Within r2SCAN, Fe₂TiGe (P4/mmm, #123) is found to have a field gradient Vzz (Ge) of 8.01 ×10²¹ V/m², a field gradient's asymmetry (Ge) of 0.00, a quadrupole coupling size (Ge) of 38.0 MHz and a highest NQR line (Ge) of 6.33 MHz.

Within r2SCAN+U, SrCrSn(PO₄)₃ (R3̄, #148) is found to have a field gradient Vzz (P) of -2.06 ×10²¹ V/m² and a field gradient's asymmetry (P) of 1.

Within r2SCAN, La2PdCu3Al4 (P-4m2) is found to have a field gradient Vzz (La) of 4.92 ×10²¹ V/m², a field gradient's asymmetry (La) of 0.01, a quadrupole coupling size (La) of 24.5 MHz, a highest NQR line (La) of 5.25 MHz, a field gradient Vzz (Pd) of 1.13 ×10²¹ V/m² and a field gradient's asymmetry (Pd) of 0.00.

Within r2SCAN+rVV10, CsK₂RuCl₈ (P2/m, #10) is found to have a field gradient Vzz (Cs) of 4.97 ×10²¹ V/m², a field gradient's asymmetry (Cs) of 0.69, a quadrupole coupling size (Cs) of 0.413 MHz, a highest NQR line (Cs) of 0.084 MHz, a field gradient Vzz (K) of -1.23 ×10²¹ V/m² and a field gradient's asymmetry (K) of 0.27.